| formula | space group | method | result |
|---|---|---|---|
| CaF5Ni | C2/c | HSE | maximum magnitude of the atomic-sphere moment μ(Ni) 0.85 Bohr magnetons |
| Mn3O8V | Cmc21 | HSE | maximum magnitude of the atomic-sphere moment μ(Mn) 2.67 Bohr magnetons; maximum magnitude of the atomic-sphere moment μ(V) 0.80 Bohr magnetons |
| CuO4Pt | I41md | HSE | maximum magnitude of the atomic-sphere moment μ(Cu) 1.06 Bohr magnetons; maximum magnitude of the atomic-sphere moment μ(Pt) 0.32 Bohr magnetons; maximum magnitude of the atomic-sphere moment μ(O) 0.28 Bohr magnetons |
| Cu3WO6 | Pa-3 | HSE | maximum magnitude of the atomic-sphere moment μ(Cu) 0.74 Bohr magnetons |
| LiFe3O4 | P-1 | HSE | maximum magnitude of the atomic-sphere moment μ(Fe) 3.98 Bohr magnetons |
| CsCuF6Rb | C2 | HSE | maximum magnitude of the atomic-sphere moment μ(Cu) 0.53 Bohr magnetons; maximum magnitude of the atomic-sphere moment μ(F) 0.13 Bohr magnetons |